When Ga2Al2PAs3 (P3m1, No. 156) is calculated with HSE06 hybrid DFT, the calculated band gap E_g is 1.9 eV.

When the (100) face of BaNiAuP (P4/nmm, No. 129) (5.8 Å film) is calculated with MVS, the calculated band gap E_g is 0.0 eV.